First-principles data

Compound; Symmetry; Method; Result
La2Pd3PtSi4; No. 115; DFT (r2SCAN); "mean Bader charge on lanthanum atoms 1.60 e; mean Bader charge on palladium atoms -1.02 e; mean Bader charge on platinum atoms -1.34 e; mean Bader charge on silicon atoms 0.30 e"
Sr2Si2O5(OH)2·H2O; No. 43; DFT (r2SCAN); "mean Bader charge on strontium atoms 1.68 e; mean Bader charge on hydrogen atoms 0.64 e; mean Bader charge on silicon atoms 3.31 e; mean Bader charge on oxygen atoms -1.57 e"
Hf6RhSb2; No. 189; DFT (r2SCAN); "mean Bader charge on hafnium atoms 1.03 e; mean Bader charge on rhodium atoms -2.49 e; mean Bader charge on antimony atoms -1.84 e"
NaPd6Si4; No. 187; DFT (r2SCAN); "mean Bader charge on sodium atoms 0.82 e; mean Bader charge on palladium atoms -0.53 e; mean Bader charge on silicon atoms 0.59 e"
MgPd12In3; No. 123; DFT (r2SCAN); "mean Bader charge on magnesium atoms 1.62 e; mean Bader charge on palladium atoms -0.35 e; mean Bader charge on indium atoms 0.85 e"
CaY2In2; P4/mbm; DFT (r2SCAN); "mean Bader charge on calcium atoms 1.18 e; mean Bader charge on yttrium atoms 1.39 e; mean Bader charge on indium atoms -1.98 e"
C16H12O11U; P-1; r²SCAN+rVV10; "mean Bader charge on uranium atoms 3.11 e; mean Bader charge on hydrogen atoms 0.29 e; mean Bader charge on carbon atoms 0.40 e; mean Bader charge on oxygen atoms -1.19 e"
BaRh2Sn; Pmmn; DFT (r2SCAN); "mean Bader charge on barium atoms 1.25 e; mean Bader charge on rhodium atoms -0.74 e; mean Bader charge on tin atoms 0.23 e"
Ca7TeBr12; R-3; r²SCAN+rVV10; "mean Bader charge on calcium atoms 1.55 e; mean Bader charge on tellurium atoms -1.42 e; mean Bader charge on bromine atoms -0.79 e"
TiFe5Co6; No. 65; DFT (r2SCAN); "mean Bader charge on titanium atoms 1.37 e; mean Bader charge on iron atoms 0.23 e; mean Bader charge on cobalt atoms -0.42 e"
Y2PdZn4Ga3; P-4m2; DFT (r2SCAN); "mean Bader charge on yttrium atoms 1.70 e; mean Bader charge on palladium atoms -0.88 e; mean Bader charge on zinc atoms -0.25 e; mean Bader charge on gallium atoms -0.51 e"
CsCdScO3; No. 63; DFT (r2SCAN); "mean Bader charge on cesium atoms 0.79 e; mean Bader charge on cadmium atoms 1.24 e; mean Bader charge on scandium atoms 2.02 e; mean Bader charge on oxygen atoms -1.35 e"